Within r²SCAN, LaPtCuZn₂ in P4/nmm is found to have a unit cell volume of 188.2 Å³, a number of formula units Z of 2 and a volume per atom of 18.82 Å³.